BaF$_{6}$Si (No. 166), F self-interstitial, in the growth that favours it most by r2SCAN with HSE06 band edges => formation energy E$_{f}$ of the defect with charge +1 for a Fermi level at the top of the valence band 1.32 eV, formation energy E$_{f}$ of the defect with charge 0 for a Fermi level at the top of the valence band 2.45 eV, formation energy E$_{f}$ of the defect with charge -1 for a Fermi level at the top of the valence band 5.99 eV
LaPt$_{4}$Y$_{2}$ (No. 71) by DFT-r2SCAN => stiffness matrix element C$_{11}$ 131 GPa, stiffness matrix element C$_{12}$ 86.2 GPa, stiffness matrix element C$_{13}$ 91.5 GPa, stiffness matrix element C$_{22}$ 163 GPa, stiffness matrix element C$_{23}$ 117 GPa, stiffness matrix element C$_{33}$ 168 GPa
RbNa2AsO4 (I-42m) by DFT-HSE06 => calculated minimum direct energy gap 5.55 eV, calculated band gap including spin-orbit coupling 5.46 eV
Al$_{2}$C$_{3}$CaSi (No. 186) by DFT-r2SCAN => magnetic moment 0.00 μB per atom
Al$_{2}$B$_{28}$Zn (No. 1), hole transport by HSE06 + spin-orbit coupling => (S²σ/τ)_max at T = 300 K 9.3 ×10¹⁰ W/(m K² s), (S²σ/τ)_max at T = 600 K 18 ×10¹⁰ W/(m K² s), (S²σ/τ)_max at T = 900 K 24 ×10¹⁰ W/(m K² s)
As$_{2}$LaRh$_{2}$ (No. 139) by DFT-r2SCAN => reflectivity at 450 nm 46 %, reflectivity at 550 nm 52 %, reflectivity at 633 nm 51 %, reflectivity at 650 nm 51 %
CrFe$_{2}$Ni$_{9}$ (No. 123) by r2SCAN + spin-orbit coupling => magnetic anisotropy constant K 0.17 MJ/m³, MAE 0.012 meV per magnetic atom, magnetic anisotropy field H$_{K}$ 0.32 T, magnetic hardness parameter κ 0.35, theoretical maximum energy product 260 kJ/m³, net spin magnetization 1.34 T
PdZn$_{4}$Zr (No. 191) by DFT-r2SCAN => Drude plasma frequency 4.38 eV, Fermi velocity v$_{F}$ (rms) 6.45 ×10⁵ m/s, λ × ρ$_{0}$ 17.6 ×10⁻¹⁶ Ω m², plasma frequency along the direction where it is lowest 4.17 eV, maximum plasma frequency 4.77 eV, figure of merit ρλ along the optimal transport axis 15.1 ×10⁻¹⁶ Ω m²
BiCrO$_{4}$ (No. 141) by DFT-r2SCAN (remark: with spin-orbit coupling) => decomposition energy ΔE$_{d}$ (compound minus competing phases) 72 meV/atom
Y5MgAg6 (Immm) by DFT-r2SCAN => B$_{0}$ 68 GPa
Ni2GeO4 (Fd-3m), neutral O vacancy, O-rich by r2SCAN+U => energy of formation 4.36 eV
S$_{3}$SeZr$_{2}$ (No. 31) by r2SCAN + spin-orbit coupling (remark: The undoped crystal's own electrons and holes change the coefficient by 10 μV/K or more up to 10¹⁸ per cm³ at 900 K, and the second set's often at heavier doping and lower temperature too. Those values hang on the gap, and on giving electrons and holes the same relaxation time. r2SCAN usually makes a gap too narrow. HSE06 gives these bands a gap of 1.45 eV) => ratio of a-axis electrical conductivity to relaxation time at 600 K without doping 0.00057 ×10¹⁸ per Ω m s, ratio of a-axis electrical conductivity to relaxation time at 900 K without doping 0.034 ×10¹⁸ per Ω m s, intrinsic b-axis conductivity per unit relaxation time (σ$_{b}$/τ) at T = 600 K 0.00054 ×10¹⁸ per Ω m s, intrinsic b-axis conductivity per unit relaxation time (σ$_{b}$/τ) at T = 900 K 0.031 ×10¹⁸ per Ω m s, relaxation-time-normalized electrical conductivity of the undoped crystal parallel to the c axis at 600 K 0.00033 ×10¹⁸ per Ω m s, relaxation-time-normalized electrical conductivity of the undoped crystal parallel to the c axis at 900 K 0.017 ×10¹⁸ per Ω m s
NbPd$_{2}$Ta (No. 99) by r2SCAN+SOC => volume per atom 16.5 Å^3/atom
AuNNiSr$_{2}$ (No. 123) by DFT-r2SCAN => density of states at the Fermi level with spin-orbit coupling 0.46 per eV per atom
Pd4Te7Se (P3m1) by PET-OMAD-S (machine-learned potential) => speed of sound (shear waves, polycrystal) 1.795 km s⁻¹, Debye temperature (elastic) 210.2 K
Ir$_{4}$La$_{2}$Sn$_{3}$Zn (No. 115) by DFT-r2SCAN => density of states at the Fermi level 0.64 per eV per atom
O$_{7}$Sn$_{2}$Sr$_{3}$ (No. 63), neutral vacant O site by DFT-HSE06 => total magnetic moment difference (cell with one vacancy minus perfect cell) 0.00 μB
C$_{8}$H$_{15}$N$_{3}$S (No. 2) by r2SCAN+rVV10 => average Bader charge of C 0.21 e, average Bader charge of H 0.10 e, average Bader charge of N -1.01 e, average Bader charge of S -0.16 e
Ir$_{3}$Si (No. 225) by DFT-r2SCAN => calculated bandgap 0.00 eV
Rb2K3IrO6 (C2/m) by DFT-r2SCAN => stiffness matrix element C$_{46}$ -6.0 GPa
CaGe$_{2}$Ni$_{3}$ (No. 194) by DFT-r2SCAN => density of states at the Fermi level 0.45 per eV per atom
AgF$_{6}$MgPd (No. 15) by DFT-r2SCAN => magnetic moment 0.00 μB per atom
FeIr$_{4}$Ru$_{4}$ (No. 139) by DFT-r2SCAN => average Bader charge of Fe 0.70 e, average Bader charge of Ru 0.17 e, average Bader charge of Ir -0.34 e
zircon (O$_{4}$SiZr), pair made of a substitutional Al impurity at the Si site and a substitutional N impurity at the O site by DFT-r2SCAN (remark: the host may rearrange around Al_Si–N_O(+2)) => complex binding energy (> 0 is attractive) for (Al$_{Si}$-N$_{O}$)$^{••}$ formed from Al$_{Si}$′ + N$_{O}^{•••}$ 3.17 eV
Cu$_{2}$Se$_{2}$TeZr (No. 12) by DFT-r2SCAN => m$_{h}$* (∥ b) 0.27 m_e, effective mass of holes in a direction inclined at 10° to [10−1] 2.6 m_e, hole effective mass at 29° from the c* axis 2.9 m_e
F$_{8}$NiY$_{2}$ (No. 12) by r2SCAN+U => shear modulus μ 41 GPa, Young's modulus (Y) 107 GPa
BaGa$_{2}$In$_{2}$O$_{7}$ (No. 155) by DFT-PBEsol => volume per atom 19.8 Å^3/atom
Pd$_{8}$PtSn$_{2}$, slab cut parallel to the (001) plane, about 12 Å thick (on the ordered crystal's own axes), with Cu for the outermost Pd by DFT-r2SCAN (remark: doubtful) => near-Fermi-level density of states (DOS, window half-width ≈ 0.2 eV) 0.568 states/eV per atom
AuTiZr$_{2}$ (No. 40) by DFT-r2SCAN => magnitude of the Ti spin magnetic moment with spin-orbit coupling 0.56 μB
OsSbTe (No. 14), substitutional Ir impurity at the Os site, 1 in 16 by optB88-vdW (remark: doubtful: it includes the strain energy of another functional's geometry) => substitution energy E$_{sub}$ -0.40 eV
CrF$_{6}$Ru (No. 148) by r2SCAN + spin-orbit coupling => chromium orbital moment m$_{orb}$ for S ∥ c -0.017 μB, ruthenium orbital moment m$_{orb}$ for S ∥ c 0.005 μB, μ$_{orb}$ of Cr (spins ∥ a) -0.026 μB, μ$_{orb}$ of Ru (spins ∥ a) 0.102 μB
rhombohedral KNbO$_{3}$ (No. 160), +2% biaxial strain in the (11-20) plane by GW (G0W0 from HSE06) => calculated minimum direct energy gap 5.263 eV